Simulation summary

Compound  Space group  Functional  Result
CsIn2Te4  C2/m  r2SCAN+rVV10  cell volume V (28 atoms) 1188 Å³
PbCrO₄  I4₁/a  r²SCAN  cell volume (24 atoms) 335.3 Å³